First-principles data

compound; symmetry; case; method; remark; result
SrFe(AsO4)2; C2/m; -; r²SCAN+U; -; "electron effective mass along the b axis 8.5 m_0; electron effective mass in a direction tilted 14 degrees from the a axis 13 m_0; m_e* at 14° from the ab-plane normal 25 m_0"
tetragonal BaAuTeF; #129; -; r²SCAN with spin–orbit coupling; The undoped crystal's own electrons and holes change the coefficient by 10 μV/K or more up to 10¹⁸ per cm³ at 900 K, and the second set's often at heavier doping and lower temperature too. Those values hang on the gap, and on giving electrons and holes the same relaxation time. r2SCAN usually makes a gap too narrow. HSE06 gives these bands a gap of 1.33 eV; "σ/τ (undoped, 600 K) 0.0016 ×10¹⁸ per Ω m s; σ/τ (undoped, 900 K) 0.043 ×10¹⁸ per Ω m s"
orthorhombic barium zinc oxysulfide; #63; -; DFT-r2SCAN; -; formation enthalpy -2.1 eV/atom
rhombohedral Co4Sn6Te3S3; #148; temperature: 300, mass of: S, mass: 127.6; Boltzmann equation in r²SCAN, with S's mass set to 127.6; -; "average lattice thermal conductivity at room temperature (BTE, r2SCAN) with the atomic mass of one element changed 0.90 W/m-K; lattice thermal conductivity along the most conductive direction at room temperature (BTE, r2SCAN, atomic mass of one element changed) 0.95 W/m-K; r2SCAN BTE phonon thermal conductivity κ_ph in the direction of poorest heat conduction at room temperature, with one element assigned a different mass 0.88 W/m-K; r2SCAN-BTE phonon thermal conductivity anisotropy factor (highest/lowest direction) at room temperature after changing the atomic mass of one element 1.09; isotopically pure average lattice thermal conductivity at room temperature (r2SCAN, BTE, one element's mass changed) 0.92 W/m-K; average phonon linewidth-to-frequency ratio at room temperature from the r2SCAN Boltzmann transport equation with the mass of one element modified 1.98 %"
hexagonal SrPt2Zn3; #191; -; DFT-r2SCAN; -; "average Bader charge of Sr 1.40 e; average Bader charge of Pt -1.13 e; average Bader charge of Zn 0.29 e"
Ag2PuO4; P2/m; -; DFT-r2SCAN; -; "electron effective mass along the b axis 4.0 m_0; electron effective mass in a direction tilted 5 degrees from the a axis 6.6 m_0; m_e* at 5° from the ab-plane normal 35 m_0"
LaCu2O4; I41/a; neutral La vacancy, 28-atom cell; r²SCAN+D4; -; "density of electronic states g(E) within roughly 0.4 eV on either side of the Fermi level 0.247 states/eV per atom; DOS spin polarization near E_F 30.95 %; total spin magnetic moment of the cell 0.999 Bohr magnetons; highest spin moment of any atom 0.154 Bohr magnetons"
IrPtP; P21/c; -; DFT-r2SCAN; -; "plasma frequency 2.51 eV; square root of the mean-square Fermi velocity 3.74 ×10⁵ m/s; figure of merit ρ_0λ 31.7 ×10⁻¹⁶ Ω m²; minimum plasma energy ħω_p 2.42 eV; maximum plasma frequency 2.68 eV; resistivity–mean free path product along the best axis 27.3 ×10⁻¹⁶ Ω m²"
Na3RuO4; C2/m; -; r²SCAN shifted to the HSE06 gap; -; "static refractive index n(0) 2.10; clamped-ion dielectric permittivity ε(∞) 4.41; n(589 nm) 2.24; optical anisotropy Δn in the long-wavelength limit 0.085; birefringence (λ = 589 nm) 0.126; direct absorption edge (α = 1 μm⁻¹) 2.66 eV"
Al2GeO4F2; Pnma; (110) surface, ending in half a plane of O over Al, O, O, GeF2, AlO, AlO, GeF2, O, O, Al and 2 O; DFT-r2SCAN; -; surface energy per unit area 1.3 J/m²
cubic Ni3Si(100)/orthorhombic Ca3Ti2O7(100) stack; -; -; r²SCAN+rVV10; -; "shortest nearest-neighbour distance across the interface 1.93 angstrom; dipole potential step across the interface 2.87 eV"
Lu2AsBi; R-3m; -; r²SCAN+SOC; -; mean atomic volume 26 Å^3/atom
orthorhombic Sr2ZnS3; #62; holes; HSE06 with spin–orbit coupling; -; "S at carrier concentration 1e+18 cm⁻³ and T = 300 K 557 μV/K; S at carrier concentration 1e+19 cm⁻³ and T = 300 K 362 μV/K; S at carrier concentration 1e+20 cm⁻³ and T = 300 K 192 μV/K"
rhombohedral Y5Ti3N8; #166; -0.8% uniaxial strain along [1-100]; DFT-PBEsol; -; mean atomic volume 12 Å^3/atom
trigonal SrTi(AsO4)2; #147; -; r²SCAN shifted to the HSE06 gap; -; "static refractive index n(0) 1.87; clamped-ion dielectric permittivity ε(∞) 3.51; n(589 nm) 1.91; optical anisotropy Δn in the long-wavelength limit 0.021; birefringence (λ = 589 nm) 0.021; Abbe coefficient 29"
gamma-silicon nitride; -; N_i defect; r²SCAN with HSE06 band edges; further charges may be stable; "ZPL for capture of a valence-band hole (initial charge state -1) 2.61 eV; reorganisation energy λ for hole capture by a centre of charge -1 0.83 eV; average vibrational quantum for hole capture by a center of charge -1 113 meV; S (Huang–Rhys, lower bound) for h⁺ capture at q = -1 7.3; classical activation barrier to radiationless hole capture at a centre of charge -1 0.97 eV; PL peak position for radiative hole capture by the -1 charge state 1.79 eV"